- W2C (Pbcn): PET-OMat-S (machine-learned potential) cell volume (12 atoms) 151.9 Å³
- AuCl (P3221): r²SCAN+D4 cell volume (6 atoms) 160.1 Å³